DFT results

r2SCAN+rVV10 run on PHSeS (space group P1) finished: heat of formation = -0.09 eV atom⁻¹